First-principles data

crystal, symmetry, case, theory, "four-phonon contribution to the total scattering rate of heat-carrying phonons at 300 K (BTE, r2SCAN+U) [%]", "thermal-conductivity-weighted median phonon mean free path Λ50 at 300 K (Boltzmann transport, r2SCAN with Hubbard U) [nm]"
Ta₇Cu₃O₁₉, "P2₁/m, No. 11", temperature: 300, r²SCAN+U, 16.9, 3.0